Within r²SCAN, tetragonal Tc₂CaF₁₁ (I4/mcm) is found to have a magnetic moment per formula unit of 5.00 μB.